Simulation summary

We ran r2SCAN+rVV10 on K5AuO2Te in P4/mmm and found that its potassium phonon band centre is 118 cm^-1, its gold phonon band centre is 89 cm^-1, its oxygen phonon band centre is 347 cm^-1 and its tellurium phonon band centre is 72 cm^-1. When Ba2GeN2 in Cmce is calculated with r²SCAN, the barium phonon band centre is 89 cm^-1, the germanium phonon band centre is 174 cm^-1 and the nitrogen phonon band centre is 349 cm^-1. We ran r²SCAN on Ho2O2Se in P-3m1 and found that its holmium phonon band centre is 137 cm^-1, its oxygen phonon band centre is 417 cm^-1 and its selenium phonon band centre is 156 cm^-1. When La3AgSnS7 in P63 is calculated with r²SCAN, the silver phonon band centre is 100 cm^-1, the lanthanum phonon band centre is 102 cm^-1, the tin phonon band centre is 149 cm^-1 and the sulfur phonon band centre is 225 cm^-1. We ran r2SCAN+U on Ca3Mn2O7 in Cmc21 and found that its calcium phonon band centre is 217 cm^-1, its manganese phonon band centre is 337 cm^-1 and its oxygen phonon band centre is 421 cm^-1. We ran r2SCAN+rVV10 on Ag2In2SeS3 in C2 and found that its silver phonon band centre is 69 cm^-1, its indium phonon band centre is 123 cm^-1, its selenium phonon band centre is 149 cm^-1 and its sulfur phonon band centre is 251 cm^-1. When BeZnSn2As4 in I-42m is calculated with r²SCAN, the beryllium phonon band centre is 449 cm^-1, the zinc phonon band centre is 147 cm^-1, the tin phonon band centre is 138 cm^-1 and the arsenic phonon band centre is 174 cm^-1. We ran r2SCAN+rVV10 on CH3CsN2O in P212121 and found that its cesium phonon band centre is 61 cm^-1, its carbon phonon band centre is 967 cm^-1, its oxygen phonon band centre is 462 cm^-1, its nitrogen phonon band centre is 591 cm^-1 and its hydrogen phonon band centre is 1735 cm^-1.